First-principles data

Calculations on KNaSiF6 (R3, no. 146) with HSE06, on the structure from r2SCAN, of the electrons alone, at long wavelengths yield a refractive index n (HSE06) of 1.332 and a Δn (HSE06) of 0.002.
With HSE06, on the structure from r2SCAN, of the electrons alone, at long wavelengths, we obtain for NaCdF3 (R3c, no. 161) a refractive index n (HSE06) of 1.449 and a Δn (HSE06) of 0.003.